First-principles data

crystal & symmetry & system & method & remark & result \\
\hline
lithium chloride (100) (Fm-3m)/lutetium oxide (100) (Ia-3) stack & - & - & r²SCAN+rVV10 & - & work of separation 0.883 J m-2; shortest interfacial contact distance 1.75 Å; interface dipole -0.706 eV \\
Ca2GaGeN & P21/m & electrons & HSE06 with spin–orbit coupling & - & S at carrier concentration 1e+18 cm⁻³ and T = 300 K -563 μV/K; S at carrier concentration 1e+19 cm⁻³ and T = 300 K -365 μV/K; S at carrier concentration 1e+20 cm⁻³ and T = 300 K -175 μV/K; S at carrier concentration 1e+21 cm⁻³ and T = 300 K -43 μV/K \\
Sr3Si5 & P-62m, #189 & - & r2SCAN & - & reflectance at 450 nm 46 %; reflectance at 550 nm 40 %; reflectance at 633 nm 37 %; reflectance at 650 nm 37 % \\
Yb2NiIrO6 & C2/m & - & r²SCAN+U & - & net magnetic moment μ 0.10 μB per atom \\
LiAgSO4 & I-4, #82 & - & LDA & - & ⟨ε∞⟩ 2.663; orientationally averaged refractive index in the long-wavelength limit 1.632; extraordinary minus ordinary refractive index 0.017 \\
Y2Pt5Si2 & P4/mmm & neutral Pt vacancy (next to 2 Si), 36-atom cell & r2SCAN & - & maximum host-atom displacement 0.146 Å \\
RbTmP4O12 & P2_1/c, #14 & Cl substitutional on O, site 4e at 0.16 0.71 0.1, in the growth that favours it most & r²SCAN with HSE06 band edges & - & E_f(q = +1, EF = E_VBM) -2.17 eV; E_f(q = 0, EF = E_VBM) 2.41 eV; E_f(q = -1, EF = E_VBM) 6.46 eV \\
MoCr4Pt & F-43m, #216 & Fe substitutional on Cr, 1 in 16 & LAK & - & DOS near EF (about ±0.4 eV) 0.859 states/eV per atom \\
V2Ni9Pd & P4/mmm & - & r2SCAN & - & electric field gradient (EFG) Vzz at vanadium nuclei -0.02 ×10²¹ V/m²; electric field gradient (EFG) Vzz at palladium nuclei -3.07 ×10²¹ V/m²; EFG asymmetry parameter η at the Pd site 0.12; absolute value of eQV_zz/h at the palladium nucleus 49.0 MHz; highest nuclear quadrupole resonance frequency of palladium 14.7 MHz \\
Ca2VO4 & I4/mmm & - & r²SCAN, from the optical spectrum & - & free-carrier plasma frequency ωp 2.43 eV \\
N-Nb2O5 & C2/m & electrons & r²SCAN with spin–orbit coupling & - & maximum power factor per unit relaxation time (PF/τ) at 300 K 3.8 ×10¹⁰ W/(m K² s); maximum power factor per unit relaxation time (PF/τ) at 600 K 8.0 ×10¹⁰ W/(m K² s); maximum power factor per unit relaxation time (PF/τ) at 900 K 12 ×10¹⁰ W/(m K² s) \\
C40 chromium disilicide & P6_222, #180 & Si monovacancy, in the growth that favours it most & r²SCAN with HSE06 band edges & further charges may be stable & E_f(q = -4, EF = E_VBM) 2.92 eV \\
Ca3Ir(CN)3 & P6_3/m, #176 & p-type conduction & r²SCAN with spin–orbit coupling & The undoped crystal's own electrons and holes change the coefficient by 10 μV/K or more up to 10¹⁸ per cm³ at 600 K and up to 10¹⁹ at 900 K, and the second set's often at heavier doping and lower temperature too. Those values, of which some even have their sign reversed, hang on the gap, and on giving electrons and holes the same relaxation time. r2SCAN usually makes a gap too narrow. HSE06 gives these bands a gap of 1.43 eV & maximum power factor per unit relaxation time (PF/τ) at 300 K 26 ×10¹⁰ W/(m K² s); maximum power factor per unit relaxation time (PF/τ) at 600 K 26 ×10¹⁰ W/(m K² s); maximum power factor per unit relaxation time (PF/τ) at 900 K 22 ×10¹⁰ W/(m K² s) \\
NaCrTe2 & P-3m1 & - & HSE06 & - & calculated band-gap energy 0.83 eV \\
Hf5Au6In7 & P3m1, #156 & - & r2SCAN & - & V/N 22.4 Å³/atom \\
CdNiC2O6 & R-3, #148 & +2% biaxial strain in the (0001) plane, other dimensions held & PBEsol & - & lowest Γ-point phonon frequency excluding acoustic modes (imaginary reported as negative) 131.5 1/cm \\